NaHg2O2Br (space group P6222); DFT (r2SCAN); energy above the convex hull: 0.0 meV atom⁻¹; cohesive energy: 2.41 eV per atom; ρ_calc: 7.23 g cm⁻³; ΔEf with SOC: -0.915 eV per atom
CuMgPdO4 (space group Imma); r2SCAN+U; energy above the convex hull: 23 meV atom⁻¹; ρ_calc: 5.56 g cm⁻³
Zr2Br3Cl (space group Pmn21); r2SCAN+rVV10; energy above the convex hull: 23 meV atom⁻¹; cohesive energy: 4.58 eV per atom; ρ_calc: 5.04 g cm⁻³
Ce6TiSi2S14 (space group P3); DFT (r2SCAN); energy above the convex hull: 0.0 meV atom⁻¹; cohesive energy: 5.42 eV per atom; ρ_calc: 4.40 g cm⁻³
caesium ozonide (CsO3) (space group P21/c); DFT (r2SCAN); energy above the convex hull: 52 meV atom⁻¹; cohesive energy: 2.98 eV per atom; ρ_calc: 3.67 g cm⁻³
Ag2SiAs2 (space group I-42d); DFT (r2SCAN); energy above the convex hull: 56 meV atom⁻¹; cohesive energy: 3.24 eV per atom; ρ_calc: 6.35 g cm⁻³
Li2Tl2Se3S (space group C2); r2SCAN+rVV10; energy above the convex hull: 26 meV atom⁻¹; cohesive energy: 3.12 eV per atom; ρ_calc: 5.55 g cm⁻³; ΔEf with SOC: -0.722 eV per atom
indium(III) phosphite (In2(HPO3)3) (space group P63/m); DFT (r2SCAN); energy above the convex hull: 0.0 meV atom⁻¹; cohesive energy: 4.59 eV per atom; ρ_calc: 3.37 g cm⁻³
Fe2As2O7·2H2O (space group P21/c); r2SCAN+U; energy above the convex hull: 13 meV atom⁻¹; ρ_calc: 3.73 g cm⁻³
AcZnSnH (space group P3m1); DFT (r2SCAN); energy above the convex hull: 0.0 meV atom⁻¹; cohesive energy: 3.34 eV per atom; ρ_calc: 7.95 g cm⁻³; ΔEf with SOC: -0.694 eV per atom
C12H7BrCl2O3S (space group P-1); r2SCAN+rVV10; energy above the convex hull: 291 meV atom⁻¹; cohesive energy: 4.98 eV per atom; ρ_calc: 1.97 g cm⁻³
Na3AcS3 (space group R-3); r2SCAN+rVV10; energy above the convex hull: 49 meV atom⁻¹; cohesive energy: 4.05 eV per atom; ρ_calc: 3.47 g cm⁻³; ΔEf with SOC: -1.700 eV per atom
Mn2VF8 (space group I-42m); r2SCAN+U; energy above the convex hull: 86 meV atom⁻¹; ρ_calc: 4.21 g cm⁻³
CdIrBr6 (space group C2/m); r2SCAN+rVV10; energy above the convex hull: 100 meV atom⁻¹; cohesive energy: 2.71 eV per atom; ρ_calc: 5.02 g cm⁻³; ΔEf with SOC: -0.497 eV per atom
Fr2Na3I5 (space group C2/m); r2SCAN+rVV10; energy above the convex hull: 40 meV atom⁻¹; ρ_calc: 4.41 g cm⁻³; ΔEf with SOC: -1.528 eV per atom
ReAlSi (space group P4/nmm); DFT (r2SCAN); energy above the convex hull: 0.0 meV atom⁻¹; cohesive energy: 5.79 eV per atom; ρ_calc: 9.89 g cm⁻³; ΔEf with SOC: -0.489 eV per atom